DFT results

When InNaTe (Cmcm) is calculated with r2SCAN+rVV10, the energy offset between the first and second valence bands is 1.43 eV.

We ran r2SCAN+rVV10 on Ga2TeSeS (Cc) and found that its energy offset between the first and second valence bands is 0.12 eV.

When C9H10N4O2S (P-1) is calculated with r2SCAN+rVV10, the energy offset between the first and second valence bands is 0.04 eV.

When Br2H6N2Pb (C2/m) is calculated with r2SCAN+rVV10, the energy offset between the first and second valence bands is 0.94 eV.